1. monoclinic BiCa₂GaO₆ (P2₁/c, #14), vacancy on the O sublattice (VO), 4e site (0.26, 0.7, 0.05), in equilibrium with the decomposition products of the host: r2SCAN with HSE06 band edges (remark: further charges may be stable) E_form (E_F at midgap) 0.90 eV
2. monoclinic C₁₂H₁₂CdCl₂N₂ (C2/c, #15): r2SCAN+rVV10 carbon 2p occupation number per atom 2.8, occupied C 2p band center relative to the valence band maximum -4.70 eV, chlorine 3p occupation number per atom 5.7, occupied Cl 3p band center relative to the valence band maximum -1.14 eV
3. monoclinic Mo₃Ta (P2₁/m, #11): r2SCAN Fermi-level density of states g(E_F) in the presence of SOC 0.39 per eV per atom
4. orthorhombic C₂H₆S₂ (P2₁2₁2₁, #19), applied [100]–[010] shear of +1.5%: rVV10 (remark: doubtful: the cell isn't fully relaxed) electron effective mass 1.54 m0
5. tetragonal CuTe₄Y₅ (I4/m, #87), (110) surface, 13.4 Å thick film: r2SCAN workfunction 3.4 eV
6. ordered Hf₀.₅Zr₀.₅O₂ (Pc, #7), defect pair of Hf-site W and H at an interstitial site (W_{Hf}–Hᵢ), modeled as an ordered alloy: PBE0 (remark: some electrons of W_Hf–H_i(-3) may be the host's own) complex binding energy (positive = bound) for W_{Hf}⁻² + Hᵢ⁻¹ → (W_{Hf}-Hᵢ)⁻³ 0.47 eV
7. hexagonal CuGe₂La₂Rh (P6̄m2, #187): r2SCAN 5d-projected local density of states at the Fermi level per eV per lanthanum atom 0.80, 4f-projected local density of states at the Fermi level per eV per lanthanum atom 0.094, 4d-projected local density of states at the Fermi level per eV per rhodium atom 0.94, 3d-projected local density of states at the Fermi level per eV per copper atom 0.15, 4s-projected local density of states at the Fermi level per eV per germanium atom 0.018, 4p-projected local density of states at the Fermi level per eV per germanium atom 0.81
8. orthorhombic CaMgOS (Pca2₁, #29): r2SCAN E_g (r2SCAN, no SOC) 3.45 eV
9. tetragonal potassium tetraperoxoniobate (I4̄2m, #121), p-type transport: HSE06 with spin–orbit coupling (remark: The holes are so heavy that they may hop rather than move in bands, which the calculation assumes) maximum S²σ/τ at 300 K 11 ×10¹⁰ W/(m K² s), maximum S²σ/τ at 600 K 12 ×10¹⁰ W/(m K² s), maximum S²σ/τ at 900 K 11 ×10¹⁰ W/(m K² s)
10. monoclinic C₃La₂Mn₂ (C2/m, #12): r2SCAN avg. Bader charge (La) 1.49 e, avg. Bader charge (Mn) 0.83 e, avg. Bader charge (C) -1.55 e
11. orthorhombic MgSe₃Sr₂ (Immm, #71): PBEsol orientationally averaged effective hole mass (harmonic average) 0.393 m0
12. HgCN2 (P21/c), +2.4% uniaxial strain along [001], other dimensions held: optB88-vdW calculated VBM–CBM gap 1.9 eV
13. orthorhombic Ca₂Ge(100) with a rhombohedral B(101̄1) overlayer: r2SCAN+rVV10 with HSE06 band edges valence-band offset (B minus Ca₂Ge) -0.77 eV, conduction-band offset (B minus Ca₂Ge) 0.58 eV
14. trigonal AlGaO₂Ti₄ (P3̄m1, #164), m/n superlattice, m = 2, n = 2: SevenNet-0 (machine-learned potential) compression modulus 135 GPa
15. trigonal Mo₂Te₆W (P3m1, #156): r2SCAN+rVV10 hull distance 22 meV per atom, cohesive energy (E_coh) 4.16 eV/atom, mass per unit volume 7.93 g cm⁻³, ΔH_f (incl. SOC) -0.205 eV/atom
16. orthorhombic CdCsO₉P₃ (Pnma, #62), absolute temperature 300 K: r2SCAN lattice thermal conductivity along the a axis within a single 100 nm grain 0.59 W/(m K)
17. orthorhombic NSeTi₃ (Cmcm, #63): r2SCAN C44 75.2 GPa, C55 99.2 GPa, C66 116 GPa
18. tetragonal Ga₂Mn₅V (I4/mmm, #139): r2SCAN local magnetic moment on V -2.04 μ_B, local magnetic moment on Ga -0.12 μ_B
19. Sr₂₀Ti₂₀O₆₀ glass (at.%), Cl at an interstitial site (Clᵢ), average over sites: HSE06 (remark: this method missed its lab check; a learned potential made the glass) vertical charge transition level above the VBM, charge 0 to -1 3.19 eV, vertical CTL (0 → -1) depth from the CBM 1.62 eV
20. tetragonal GeN₂Sr₂ (P4₂/mbc, #135): r2SCAN compression modulus 69 GPa
21. orthorhombic AlB₂Co₂ (Cmmm, #65): r2SCAN, from the optical spectrum plasma frequency of the Drude term 3.69 eV
22. K2PbCdCl6 (P4mm): r2SCAN shifted to the HSE06 gap with spin–orbit coupling ordinary refractive index at 589 nm 1.86, refractive index for 589 nm light polarised parallel to the c-axis 1.93
23. CoSbS (P213): r2SCAN calculated minimum direct band gap 0.99 eV [experimental value: CoSbS (pararammelsbergite type, Pbca): band gap 0.5 eV (thermal gap, from data above 600 K, resistivity vs temperature)]
24. RbIn5S8 (C2/m), S on In's site, site 4i at 0.21 0 0.84: r2SCAN with HSE06 band edges (remark: further charges may be stable) zero-phonon energy for hole capture at a centre of charge -1 1.41 eV, d_FC (hole capture, initial charge state -1) 0.62 eV, avg. phonon energy (h⁺ capture at q = -1) 18 meV, lower bound on the Huang–Rhys factor S for hole capture in charge state -1 35.2, classical hole capture barrier from the configuration coordinate diagram (initial charge -1) 0.25 eV, PL peak position for radiative hole capture by the -1 charge state 0.79 eV